Q: What does DFT (r2SCAN) give for YVPd6 (space group P4/mmm)?
A: The ΔE_hull is 13 meV atom⁻¹, the crystal binding energy relative to isolated atoms is 4.74 eV/atom, the DOS at E_F is 0.43 per eV per atom, the bare Sommerfeld coefficient is 8.16 mJ/(mol K²) and the density ρ is 10.19 g/cm³.

Task: estimate the DFT (r2SCAN) result for SiSnY₂ (space group P2₁/m).
Answer: ΔE_hull 44 meV atom⁻¹, crystal binding energy relative to isolated atoms 4.87 eV/atom, DOS at E_F 0.46 per eV per atom, bare Sommerfeld coefficient 4.36 mJ/(mol K²), density ρ 5.46 g/cm³ and formation energy per atom including spin-orbit coupling -0.834 eV/atom

Task: estimate the DFT (r2SCAN) result for Co₈Fe₄GaSi₃ (space group R3̄m).
Answer: ΔE_hull 0.0 meV atom⁻¹, crystal binding energy relative to isolated atoms 4.97 eV/atom, DOS at E_F 0.15 per eV per atom, bare Sommerfeld coefficient 5.8 mJ/(mol K²) and density ρ 7.96 g/cm³

Q: What does r2SCAN, harmonic give for O₄RhSb (space group I4₁md)?
A: The ratio of upper to lower edge energy of the lowest-energy phonon gap with the r2SCAN meta-GGA (taken as 1 if gapless) is 1.47, the zero-point energy (ZPE) calculated with r2SCAN is 76.1 meV atom⁻¹ and the entropy of lattice vibrations at 298 K at the r2SCAN level is 98.4 J/(mol K).

Task: estimate the DFT (r2SCAN) result for Ge₃Nb₄W (space group I4/mcm).
Answer: ΔE_hull 3 meV atom⁻¹, crystal binding energy relative to isolated atoms 6.11 eV/atom, DOS at E_F 0.58 per eV per atom, bare Sommerfeld coefficient 10.96 mJ/(mol K²), density ρ 9.84 g/cm³ and formation energy per atom including spin-orbit coupling -0.445 eV/atom

Task: estimate the r2SCAN+rVV10 result for amorphous indium hafnium tin oxide (Hf/(In+Hf+Sn) = 0.3, Sn/(In+Hf+Sn) = 0.11) (remark: a learned potential made the glass).
Answer: S_vib at T = 300 K 2.62 k_B per atom and zero-point energy per atom 63.0 meV atom⁻¹

Task: estimate the DFT (r2SCAN) result for CuMg₄Y (space group Cmmm).
Answer: ΔE_hull 0.0 meV atom⁻¹, crystal binding energy relative to isolated atoms 2.60 eV/atom, DOS at E_F 0.49 per eV per atom, bare Sommerfeld coefficient 6.84 mJ/(mol K²) and density ρ 3.14 g/cm³

Task: estimate the DFT (r2SCAN) result for ZrZn4 (space group Imma).
Answer: ΔE_hull 36 meV atom⁻¹, crystal binding energy relative to isolated atoms 2.56 eV/atom, DOS at E_F 0.40 per eV per atom, bare Sommerfeld coefficient 4.70 mJ/(mol K²) and density ρ 7.37 g/cm³

Task: estimate the DFT (r2SCAN) result for AgAu₂Sc₂Zn₃ (space group P4̄m2).
Answer: ΔE_hull 45 meV atom⁻¹, crystal binding energy relative to isolated atoms 3.24 eV/atom, DOS at E_F 0.51 per eV per atom, bare Sommerfeld coefficient 9.60 mJ/(mol K²), density ρ 9.65 g/cm³ and formation energy per atom including spin-orbit coupling -0.486 eV/atom

Task: estimate the PBEsol+DMFT result for Ca₂Ge₃Ru₄SiSr₂ (space group I4mm) (+2.4% biaxial strain parallel to (001), zero out-of-plane strain).
Answer: electronic heat capacity coefficient 9.80 mJ/(mol K²)

Task: estimate the DFT (r2SCAN) result for Co₄IrNi₁₅ (space group P4/mmm).
Answer: ΔE_hull 30 meV atom⁻¹, crystal binding energy relative to isolated atoms 4.77 eV/atom, DOS at E_F 1.05 per eV per atom, bare Sommerfeld coefficient 49.2 mJ/(mol K²), density ρ 10.02 g/cm³ and formation energy per atom including spin-orbit coupling 0.017 eV/atom

Q: What does DFT (r2SCAN) give for LaSc2Ag2Sn2 (space group R-3m)?
A: The ΔE_hull is 87 meV atom⁻¹, the crystal binding energy relative to isolated atoms is 4.02 eV/atom, the DOS at E_F is 0.58 per eV per atom, the bare Sommerfeld coefficient is 9.52 mJ/(mol K²), the density ρ is 6.74 g/cm³ and the formation energy per atom including spin-orbit coupling is -0.554 eV/atom.

Q: What does DFT (r2SCAN) give for TbS₂ (terbium disulfide) (space group P4/nmm)?
A: The ΔE_hull is 73 meV atom⁻¹, the DOS at E_F is 0.13 per eV per atom, the bare Sommerfeld coefficient is 0.93 mJ/(mol K²) and the density ρ is 6.21 g/cm³.

Q: What does PBEsol+DMFT give for CoGe₂Pt₂Ti (space group P6̄m2)?
A: The electronic heat capacity coefficient is 23.502 mJ/(mol K²).

Q: What does DFT (r2SCAN) give for Heusler Co₂GaNb?
A: The molar heat capacity at constant volume at 50 K is 16.0 J/(mol K), the molar heat capacity at constant volume at 100 K is 54.8 J/(mol K), the molar heat capacity at constant volume at 200 K is 84.4 J/(mol K), the molar heat capacity at constant volume at 298 K is 92.4 J/(mol K), the molar heat capacity at constant volume at 600 K is 98.0 J/(mol K) and the molar heat capacity at constant volume at 1000 K is 99.2 J/(mol K).

Task: estimate the PBEsol+DMFT result for Ga₂InRh (space group I4̄m2).
Answer: electronic heat capacity coefficient 6.468 mJ/(mol K²)

Q: What does DFT (r2SCAN) give for Ge₆Ir₄La (space group I4̄2m)?
A: The ΔE_hull is 32 meV atom⁻¹, the crystal binding energy relative to isolated atoms is 5.60 eV/atom, the DOS at E_F is 0.20 per eV per atom, the bare Sommerfeld coefficient is 5.3 mJ/(mol K²), the density ρ is 11.15 g/cm³ and the formation energy per atom including spin-orbit coupling is -0.516 eV/atom.

Task: estimate the PBEsol+DMFT result for YNiB2 (space group Amm2).
Answer: electronic heat capacity coefficient 6.788 mJ/(mol K²)

Q: What does r2SCAN+rVV10 give for MgSe₄Tm₂ (space group Fd3̄m)?
A: The vibrational entropy S_vib at T = 50 K is 36.4 J/(mol K), the vibrational entropy S_vib at T = 100 K is 100.8 J/(mol K), the vibrational entropy S_vib at T = 200 K is 199.5 J/(mol K), the vibrational entropy S_vib at T = 298 K is 264.6 J/(mol K), the vibrational entropy S_vib at T = 600 K is 383.6 J/(mol K) and the vibrational entropy S_vib at T = 1000 K is 472.5 J/(mol K).

Task: estimate the DFT (r2SCAN) result for AlSn₂Zr₅ (space group I4/mcm).
Answer: ΔE_hull 0.0 meV atom⁻¹, crystal binding energy relative to isolated atoms 5.41 eV/atom, DOS at E_F 0.83 per eV per atom, bare Sommerfeld coefficient 15.52 mJ/(mol K²), density ρ 6.85 g/cm³ and formation energy per atom including spin-orbit coupling -0.594 eV/atom

Task: estimate the DFT (r2SCAN) result for Bi₂O₄Sr (space group I4₁).
Answer: vibrational entropy S_vib at T = 50 K 32.9 J/(mol K), vibrational entropy S_vib at T = 100 K 80.5 J/(mol K), vibrational entropy S_vib at T = 200 K 156.8 J/(mol K), vibrational entropy S_vib at T = 298 K 213.5 J/(mol K), vibrational entropy S_vib at T = 600 K 326.2 J/(mol K) and vibrational entropy S_vib at T = 1000 K 413.0 J/(mol K)
Experimentally, Bi2O4Sr (C2/m) has a standard entropy of 206.1 J/(mol K) (298.15 K, low-temperature heat capacity).

Task: estimate the DFT (r2SCAN) result for TaV2WMo5 (space group Cmc21).
Answer: ΔE_hull 49 meV atom⁻¹, crystal binding energy relative to isolated atoms 6.03 eV/atom, DOS at E_F 0.50 per eV per atom, bare Sommerfeld coefficient 10.53 mJ/(mol K²), density ρ 11.39 g/cm³ and formation energy per atom including spin-orbit coupling -0.092 eV/atom

Task: estimate the DFT (r2SCAN) result for Ni₂RhRu (space group I4̄m2).
Answer: ΔE_hull 74 meV atom⁻¹, crystal binding energy relative to isolated atoms 5.19 eV/atom, DOS at E_F 0.96 per eV per atom, bare Sommerfeld coefficient 9.08 mJ/(mol K²) and density ρ 11.07 g/cm³

Q: What does PBEsol+DMFT give for S₈SnV₂W (space group Pmm2)?
A: The electronic heat capacity coefficient is 39.98 mJ/(mol K²).